DFT results

When Cl1 H3 Si1 (space group Cmc2_1) is calculated with r²SCAN+rVV10, the unit cell volume is 312.4 Å³ and the number of atoms in the cell is 20.